Simulation summary

At the r²SCAN+rVV10 and r²SCAN level, CuAlP2Se6 (space group R3) (remark: signs depend on the cell's orientation) shows a d11 coefficient of 1.1 pC/N, a d14 coefficient of -4.3 pC/N, a d15 coefficient of 3.3 pC/N, a d22 coefficient of 0.1 pC/N, a d31 coefficient of -0.5 pC/N and a d33 coefficient of 2.1 pC/N.

According to r²SCAN+rVV10, Bi11Sb (space group Cm) has a density of states at the Fermi level of 0.057 per eV per atom.